First-principles data

Calculations on orthorhombic CoPd intermetallic (Cmcm, orthorhombic) with DFT-r2SCAN yield a magnetic moment of 2.39 μB per formula unit.
Calculations on tetragonal CdFeRh4Al2 intermetallic (P4/mmm, tetragonal) with DFT (LDA) (remark: another spin order may be lower) yield a magnetic moment per formula unit of 4.36 μB.
With DFT-PBEsol, we obtain for cubic ScMn3S4 (scandium manganese sulfide) (Pm-3m, cubic) (remark: not the ground state) a net moment of 12.77 μB/formula unit.
Calculations on LiBa3Zr5Nb3O21 (Cmc21) with DFT-r2SCAN yield a total spin moment of 0.00 μB per formula unit.
With DFT-r2SCAN, we obtain for hexagonal NbMnSi (niobium manganese silicide) (P-62m, hexagonal) (remark: other calculations of this phase find no net moment) a magnetic moment per formula unit of 2.92 μB.
Calculations on monoclinic NiTiTe4 (nickel titanium telluride) (P2/m, monoclinic) with r2SCAN+rVV10 yield a magnetic moment per formula unit of 0.00 μB.
With DFT-HSE06, we obtain for CaHf(PO4)2 (C2/m) a net moment per formula unit of 0.00 μB.
Calculations on CuCd(AsO4)(OH) (Pnma) with DFT-r2SCAN yield a magnetic moment of 0.00 μB/formula unit.
Calculations on rhombohedral MnTiF6 (manganese titanium fluoride) (R-3, rhombohedral) with MVS (remark: other calculations of this phase find no net moment) yield a net moment per formula unit of 5.00 μB.
With HSE06+D3, we obtain for triclinic HgAu3AsO4 (P1, triclinic) a total spin moment per formula unit of 0.00 μB.
Calculations on Pd12Te5 (I4/m) with DFT-r2SCAN yield a net magnetic moment of 0.00 μB per formula unit.
Calculations on cubic Sm4PtCd intermetallic (F-43m, cubic) with DFT-r2SCAN (remark: 4f moments left out) yield a magnetic moment per formula unit of 0.00 μB.
With DFT-r2SCAN, we obtain for tetragonal CuAl2PS2 (I-4m2, tetragonal) a net moment of 0.00 μB per formula unit.
Calculations on hexagonal ScCo6P4 (scandium cobalt phosphide) (P-6m2, hexagonal) with DFT-PBE yield a net moment of 0.00 μB per formula unit.
Calculations on CuGe2P3 (Imm2) with DFT-r2SCAN yield a net magnetic moment of 0.00 μB per formula unit.
Calculations on monoclinic Lu2Co3Si5 (lutetium cobalt silicide) (C2/c, monoclinic) with DFT-r2SCAN yield a magnetic moment per formula unit of 0.00 μB.
Calculations on monoclinic Tm2IrGa3 intermetallic (Cm, monoclinic) with DFT-r2SCAN (remark: 4f moments left out) yield a total spin moment of 0.00 μB/formula unit.
Calculations on hexagonal TiO2 (titanium oxide) (P6222, hexagonal) with DFT-HSE06 yield a magnetic moment of 0.00 μB per formula unit.
With HSE06+D3, we obtain for Cd5SeS4 (R3m) a total magnetic moment of 0.00 μB per formula unit.
With DFT-r2SCAN, we obtain for ScAl3N4 (Pmn21) a magnetic moment per formula unit of 0.00 μB.
With B3LYP, we obtain for Cu2O(SO4) (C2/m) (remark: in its own antiferromagnetic order) a total magnetic moment of 0.00 μB/formula unit.
With DFT-r2SCAN, we obtain for orthorhombic Fe5Ir3 intermetallic (Cmmm, orthorhombic) a magnetic moment per formula unit of 18.5 μB.
With DFT-r2SCAN, we obtain for trigonal LiCo(CO3)2 (P-31c, trigonal) a net moment per formula unit of 0.00 μB.
Calculations on Cs2Ag2ZrTe4 (C222) with r2SCAN+rVV10 yield a total spin moment per formula unit of 0.00 μB.
Calculations on PbOF (P2/c) with optB86b-vdW yield a total magnetic moment of 0.00 μB/formula unit.
With DFT-PBE, we obtain for orthorhombic TaIrSb (tantalum iridium antimonide) (Pnma, orthorhombic) a total spin moment of 0.00 μB/formula unit.
Calculations on monoclinic Cu2Pt3O8 (copper platinum oxide) (C2/m, monoclinic) with DFT-r2SCAN yield a magnetic moment per formula unit of 2.00 μB.
Calculations on monoclinic Na2Be(CO3)2 (C2, monoclinic) with DFT-r2SCAN yield a net magnetic moment of 0.00 μB per formula unit.
With DFT-r2SCAN, we obtain for tetragonal Si2SeS3 (I41/acd, tetragonal) a net moment of 0.00 μB/formula unit.
Calculations on MnFeSe2 (P-4m2) with r2SCAN+rVV10 (remark: other calculations of this phase find no net moment) yield a total magnetic moment of 4.07 μB/formula unit.
Calculations on perovskite KVF3 (Pm-3m) with DFT-r2SCAN (remark: not the ground state) yield a magnetic moment per formula unit of 3.0 μB.
With DFT-r2SCAN, we obtain for monoclinic NaNi3AlO5 (sodium nickel aluminum oxide) (P2/m, monoclinic) a net magnetic moment per formula unit of 0.00 μB.